Computed values

Formula & Space group & Method & Remark & Result \\
\hline
Ba$_2$Pd$_2$Ge & Fdd2 & r2SCAN & - & elastic modulus c$_{11}$ 55.5 GPa; elastic modulus c$_{12}$ 45.3 GPa; elastic modulus c$_{13}$ 33.0 GPa; elastic modulus c$_{22}$ 84.7 GPa; elastic modulus c$_{23}$ 37.3 GPa; elastic modulus c$_{33}$ 73.0 GPa \\
ZrRuPdIn & F-43m & r2SCAN & elastically unstable & elastic modulus c$_{11}$ 139 GPa; elastic modulus c$_{12}$ 187 GPa; elastic modulus c$_{44}$ 76.5 GPa \\